Simulation summary

monoclinic RhNi8Fe2 [C2/m] | r2SCAN+SOC | Rh orbital moment for magnetization along the b axis 0.030 μ_B